- AuPd₄Sc (No. 216): WC density of states N(E) averaged over approximately E_F ± 0.2 eV 0.625 states/eV per atom
- Nb4As3 (Cmcm): r2SCAN (remark: metallic, and in good metals electrons carry most of the heat) compressional wave velocity 5.94 km/s, transverse sound velocity 3.23 km/s, Debye velocity 3.61 km/s, Debye temperature 414 K, κ_ph,min 1.0 W/(m K)
- N₆TiZr₅ (No. 123): HSE03+SOC calculated band gap 0.00 eV
- SrY2Si3O10 (P-1), at 600 K: r2SCAN a-axis lattice thermal conductivity of a single 100 nm grain 1.8 W/(m K), b-axis lattice thermal conductivity of a single 100 nm grain 1.6 W/(m K), lattice contribution to the thermal conductivity along c within one grain of size 100 nm 1.7 W/(m K)